First-principles data

Q: What does HSE06 with independent particles give for rhombohedral AgBiS₂ in R3̄m, no. 166 (wavelength: 248)?
A: The absorption coefficient at 248 nm on HSE06's bands is 149.98 per μm and the electronic permittivity by independent particles on HSE06's bands is 12.54.